73.4TiO2-12Nb2O5-8.9Al2O3-5.7La2O3 glass (mol%) | r2SCAN+rVV10 (remark: a learned potential made the glass) | harmonic heat capacity at 500 K: 0.697 J/g·K | harmonic heat capacity at 600 K: 0.724 J/g·K
59.9ZrO2-11.4Ta2O5-20.4TiO2-8.4Al2O3 glass (mol%) | r2SCAN+rVV10 (remark: a learned potential made the glass) | harmonic heat capacity at 100 K: 0.168 J/g·K | harmonic heat capacity at 150 K: 0.266 J/g·K | harmonic heat capacity at 200 K: 0.344 J/g·K | harmonic heat capacity at 250 K: 0.402 J/g·K | harmonic heat capacity at 300 K: 0.446 J/g·K | harmonic heat capacity at 400 K: 0.502 J/g·K
As32Ge18Se31S19 glass | r2SCAN+rVV10 (remark: a learned potential made the glass) | harmonic heat capacity at 100 K: 0.231 J/g·K | harmonic heat capacity at 150 K: 0.286 J/g·K | harmonic heat capacity at 200 K: 0.316 J/g·K | harmonic heat capacity at 250 K: 0.333 J/g·K | harmonic heat capacity at 300 K: 0.343 J/g·K | harmonic heat capacity at 400 K: 0.354 J/g·K
As28Ge26Se28Te18 glass | r2SCAN+rVV10 (remark: a learned potential made the glass) | harmonic heat capacity at 100 K: 0.206 J/g·K | harmonic heat capacity at 150 K: 0.245 J/g·K | harmonic heat capacity at 200 K: 0.264 J/g·K | harmonic heat capacity at 250 K: 0.274 J/g·K | harmonic heat capacity at 300 K: 0.279 J/g·K | harmonic heat capacity at 400 K: 0.285 J/g·K